r²SCAN+rVV10 predicts that rhombohedral Tl₂ZrI₆ [#148] has an E_form of -0.93 eV atom⁻¹.

r²SCAN+rVV10 predicts that triclinic C₂₄H₁₈CuN₈O₂ [#2] has an E_form of 0.03 eV atom⁻¹.

r2SCAN predicts that Sc4PtSi4 [C2/m] has an E_form of -0.99 eV atom⁻¹.

RPA@r²SCAN gives SrLiSn [P-6m2] an E_form of -0.59 eV atom⁻¹.

HSE06 gives ilmenite-type ZnSnO₃ [#148] an E_form of -1.57 eV atom⁻¹.

r2SCAN predicts that Sc4PS3 [Cmmm] has an E_form of -2.05 eV atom⁻¹.

r2SCAN predicts that Ba2ZnGa2 [Immm] has an E_form of -0.41 eV atom⁻¹.

r²SCANh gives L21 Pd₂HfAl an E_form of -0.90 eV atom⁻¹.

HSE06 gives alpha-MoO₃ (remark: it relaxed far from the starting structure) an E_form of -1.86 eV atom⁻¹. As measured, it has a formation enthalpy of -180.3 kcal/mol (orthorhombic MoO3 type, 298 K).

HSE06 gives SrTiPt2Al [I-4m2] (remark: doubtful: it includes the strain energy of another functional's geometry) an E_form of -0.93 eV atom⁻¹.

r²SCAN+rVV10 predicts that monoclinic C₂H₅LiS [#14] has an E_form of -0.17 eV atom⁻¹.

r²SCAN+rVV10 gives cubic ZrPtPb [#216] an E_form of -0.87 eV atom⁻¹.